Calculated properties

When nickel on a lattice site in diamond-cubic germanium is calculated with r2SCAN with HSE06 band edges (remark: further charges may be stable), the transition level ε(0/1-) measured from the VBM is 0.27 eV, the transition level ε(0/1-) measured down from the CBM is 0.50 eV, the transition level ε(1-/2-) measured from the VBM is 0.58 eV and the transition level ε(1-/2-) measured down from the CBM is 0.19 eV. Measurements on Ge (Fd-3m) find a defect level above the valence band of 0.22 eV (for Ni, deep acceptor), a defect level below the conduction band of 0.3 eV (for Ni, acceptor, upper level), a defect level above the valence band of 0.22 eV (for Ni, double acceptor, first ionisation level) and a defect level below the conduction band of 0.303 eV (for Ni, substitutional double acceptor, -/2-, n-type, Arrhenius activation energy, DLTS).
We ran r2SCAN with HSE06 band edges on hydrogen at an interstitial site in trigonal AgMgGaF6 in P-31c, #163 and found that its transition level ε(1+/1-) measured from the VBM is 3.13 eV and its transition level ε(1+/1-) measured down from the CBM is 1.43 eV.
When silicon on the vanadium site in monoclinic SrSnV2O8 in C2/c, #15 is calculated with HSE (remark: further charges may be stable), the transition level ε(0/1-) measured from the VBM is 1.65 eV and the transition level ε(0/1-) measured down from the CBM is 3.20 eV.
We ran HSE on a cadmium antisite on the selenium site in tetragonal Cd2OSe in I-42d, #122 and found that its transition level ε(2+/1+) measured from the VBM is 0.80 eV, its transition level ε(2+/1+) measured down from the CBM is 0.03 eV, its transition level ε(1+/0) measured from the VBM is 0.84 eV and its transition level ε(1+/0) measured down from the CBM is 0.00 eV.
When a tellurium vacancy defect in monoclinic LaBi3Te6 in P21/m, #11 (2e site (0.12, 0.25, 0.48)) is calculated with r2SCAN+rVV10 with HSE06 band edges (remark: further charges may be stable), the transition level ε(2+/0) measured from the VBM is 0.41 eV and the transition level ε(2+/0) measured down from the CBM is 0.71 eV.
We ran HSE on niobium on the hafnium site in cubic hafnium(IV) nitride and found that its transition level ε(1+/0) measured from the VBM is 1.79 eV and its transition level ε(1+/0) measured down from the CBM is 0.15 eV.
When a silver vacancy defect in monoclinic AgMgGaSe3 in Cm, #8 is calculated with r2SCAN+rVV10 with HSE06 band edges (remark: further charges may be stable), the transition level ε(0/1-) measured from the VBM is 0.21 eV and the transition level ε(0/1-) measured down from the CBM is 1.08 eV.
When a lithium antisite on the tantalum site in lithiowodginite (LiTa3O8) (8f site, fractional coordinates 0.24, 0.09, 0.75) is calculated with r2SCAN with HSE06 band edges, the transition level ε(4+/3+) measured from the VBM is 0.23 eV, the transition level ε(4+/3+) measured down from the CBM is 4.71 eV, the transition level ε(3+/1+) measured from the VBM is 1.32 eV, the transition level ε(3+/1+) measured down from the CBM is 3.62 eV, the transition level ε(1-/2-) measured from the VBM is 1.99 eV and the transition level ε(1-/2-) measured down from the CBM is 2.95 eV.